First-principles data

monoclinic intermetallic Hf₄Co₂Zn₅ [P2/m] by r²SCAN => unit cell volume 182.4 Å³, number of formula units Z 1
tetragonal intermetallic Fe₄Rh₅Au [P4/mmm] by r²SCAN => unit cell volume (10 atoms) 139.3 Å³
orthorhombic intermetallic Pd₃Au₅ [Cmmm] by PET-OMAD-S (machine-learned potential) => volume of the conventional unit cell (Z = 2) 255.5 Å³
MgCuAgI4 [Ama2] by PET-OMat-S (machine-learned potential) => unit cell volume (Z = 4) 1020 Å³
GeSiN2O [Cm] by LDA => volume of the unit cell 251.1 Å³, number of atoms in the cell 20
tetragonal titanium silicide (Ti₂Si) [I4/mcm] by HSE06 => cell volume V 183.1 Å³, number of formula units Z 4
chernovite (yttrium arsenate) by r²SCAN => cell volume 314.4 Å³, number of atoms in the cell 24
monoclinic rhodium zirconium telluride (RhZrTe₄) [P2/m] by r²SCAN+rVV10 => cell volume V 506.0 Å³, number of formula units Z 3
orthorhombic radium gold fluoride (RaAu₂F₆) [Immm] by GGA-PBEsol => unit cell volume (Z = 2) 323.6 Å³
Be2Zr [P6/mmm] by r²SCAN+D3(BJ) => unit-cell volume 40.21 Å³, number of atoms in the cell 3, volume per atom 13.40 Å³
triclinic lithium titanium oxide (Li₈Ti₄O₁₁) [P1] by r²SCAN+U => volume of the unit cell 213.2 Å³, number of atoms in the cell 23
monoclinic Fe(NH₃)₂PO₄ [P2₁/c] by r²SCAN+U => unit cell volume 490.6 Å³, number of atoms in the cell 56
triclinic LaGdI₅Br [P1] by r²SCAN => conventional cell volume (8 atoms) 383.8 Å³
SrHg [Pm-3m] by r²SCAN => unit cell volume (2 atoms) 62.36 Å³, volume per atom 31.18 Å³
orthorhombic intermetallic Lu₂Ir₃Al₉ [Cmcm] by r²SCAN => unit cell volume (56 atoms) 907.2 Å³, volume per atom 16.20 Å³
cubic iron nickel nitride (Fe₃NiN) [Pm3̄m] by GGA-PBEsol => unit cell volume (Z = 1) 51.08 Å³
BaHfCl6 [R-3] by r²SCAN => unit cell volume (hexagonal axes) 737.5 Å³, number of formula units Z 3
orthorhombic lanthanum gallium aluminum arsenide (La₂GaAl₂As) [Imm2] by GGA-PBEsol => unit cell volume 276.3 Å³, number of formula units Z 2
CaC2-I [I4/mmm] by GGA-PBEsol => unit cell volume 92.84 Å³, number of atoms in the cell 6
orthorhombic dinickel silicide by r²SCAN => volume of the unit cell (Z = 4) 128.4 Å³
tetragonal intermetallic TaRuCoGa [P4/nmm] by GGA-PBEsol => volume of the unit cell (Z = 2) 107.9 Å³
cubic cesium yttrium ruthenium hydride (CsYRuH₆) [F4̄3m] by r²SCAN => unit cell volume (Z = 4) 462.5 Å³
hexagonal Ta₄SnC₂S [P6̄m2] by r²SCAN => unit cell volume 117.8 Å³, number of formula units Z 1, volume per atom 14.72 Å³
inverse Heusler Fe2CoSi [F-43m] by PET-OMat-S (machine-learned potential) => unit-cell volume (16 atoms) 176.7 Å³